DFT results

With r2SCAN+rVV10, we obtain for Ac3Si2S8I (C2/c, monoclinic) an E_hull of 0.0 meV per atom, a cohesive energy of 5.23 eV per atom, a density of 5.03 g/cm³ and a formation energy with SOC of -1.849 eV per atom. With r2SCAN+rVV10, we obtain for Cs5AsSe4F2 (Amm2, orthorhombic) an E_hull of 87 meV per atom, a cohesive energy of 3.20 eV per atom and a density of 3.98 g/cm³. Calculations on K2SbO2(PO4) (Pnma, orthorhombic) with r2SCAN yield an E_hull of 0.0 meV per atom, a cohesive energy of 4.62 eV per atom, a density of 3.54 g/cm³ and a formation energy with SOC of -2.150 eV per atom. When it is measured, the density is 3.5 g/cm³ (orthorhombic, directly measured density). Calculations on Ba2RhRuO6 (C2/m) with r2SCAN yield an E_hull of 0.0 meV per atom, a cohesive energy of 5.27 eV per atom and a density of 6.94 g/cm³. With r2SCAN+rVV10, we obtain for C3H4BrCdN3S (P21/c) an E_hull of 236 meV per atom, a cohesive energy of 4.23 eV per atom and a density of 2.89 g/cm³. Calculations on LiYbBO3 (P2_1/c, monoclinic) with r2SCAN yield an E_hull of 37 meV per atom, a cohesive energy of 5.85 eV per atom, a density of 6.18 g/cm³ and a formation energy with SOC of -2.785 eV per atom. Calculations on Bi6ZnO4(AsO4)4 (P1, triclinic) with r2SCAN yield an E_hull of 0.0 meV per atom, a cohesive energy of 4.12 eV per atom, a density of 7.27 g/cm³ and a formation energy with SOC of -1.335 eV per atom. Calculations on AuPO4 (C2/c) with r2SCAN yield an E_hull of 0.0 meV per atom, a cohesive energy of 4.46 eV per atom, a density of 5.70 g/cm³ and a formation energy with SOC of -1.451 eV per atom. With r2SCAN+rVV10, we obtain for PbCdInBr5 (C2/c, monoclinic) an E_hull of 86 meV per atom, a cohesive energy of 2.70 eV per atom, a density of 4.84 g/cm³ and a formation energy with SOC of -0.853 eV per atom. Calculations on Na3Tl3PuBr8 (R-3m, rhombohedral) with r2SCAN+U yield an E_hull of 64 meV per atom and a density of 5.13 g/cm³. Calculations on C18H11BF5NO (P-1, triclinic) with r2SCAN+rVV10 yield an E_hull of 236 meV per atom, a cohesive energy of 5.44 eV per atom and a density of 1.67 g/cm³. With r2SCAN, we obtain for K4B10O15(OH)4 (C2/c, monoclinic) an E_hull of 0.0 meV per atom, a cohesive energy of 5.82 eV per atom and a density of 2.34 g/cm³. With r2SCAN+rVV10, we obtain for C16H8S4Se4 (P-1) an E_hull of 318 meV per atom, a cohesive energy of 4.92 eV per atom and a density of 2.29 g/cm³. With r2SCAN+rVV10, we obtain for Sr3As2O (Pbam) an E_hull of 31 meV per atom, a cohesive energy of 4.32 eV per atom and a density of 4.87 g/cm³. Calculations on MgCdMnCl6 (P4_2nm, tetragonal) with r2SCAN+U yield an E_hull of 26 meV per atom and a density of 3.19 g/cm³. With r2SCAN, we obtain for CeAg2Sc2S6 (C2/m) an E_hull of 42 meV per atom, a cohesive energy of 4.79 eV per atom and a density of 4.35 g/cm³. With r2SCAN, we obtain for SrCa2S3 (Immm, orthorhombic) an E_hull of 18 meV per atom, a cohesive energy of 4.92 eV per atom and a density of 2.97 g/cm³. Calculations on HgSO4 (Pmn21) with r2SCAN yield an E_hull of 0.0 meV per atom, a cohesive energy of 3.60 eV per atom, a density of 6.39 g/cm³ and a formation energy with SOC of -1.126 eV per atom. In experiments on it, the density is 6.47 g/cm³ and the formation enthalpy is -704.17 kJ/mol, or -1.2164 eV/atom (298 K). Calculations on Na6BiF12 (P-1) with r2SCAN yield an E_hull of 80 meV per atom, a cohesive energy of 3.50 eV per atom, a density of 3.61 g/cm³ and a formation energy with SOC of -2.457 eV per atom. With r2SCAN+rVV10, we obtain for InPSe3S (P1, triclinic) an E_hull of 23 meV per atom, a cohesive energy of 3.28 eV per atom and a density of 4.28 g/cm³. With r2SCAN+rVV10, we obtain for Rb2Rh2USe6 (C2/m, monoclinic) an E_hull of 29 meV per atom, a cohesive energy of 4.30 eV per atom, a density of 6.09 g/cm³ and a formation energy with SOC of -1.065 eV per atom. With r2SCAN, we obtain for Sr2LuReO6 (P2_1/c, monoclinic) an E_hull of 4 meV per atom, a cohesive energy of 6.17 eV per atom, a density of 7.77 g/cm³ and a formation energy with SOC of -2.911 eV per atom. With r2SCAN, we obtain for ordered Ba1.5Ca0.5TiO4 (P-3m1, trigonal) an E_hull of 9 meV per atom, a cohesive energy of 6.19 eV per atom and a density of 4.80 g/cm³. With r2SCAN+rVV10, we obtain for K4La3PuS8 (R-3m) an E_hull of 2 meV per atom, a cohesive energy of 4.94 eV per atom, a density of 3.95 g/cm³ and a formation energy with SOC of -2.140 eV per atom.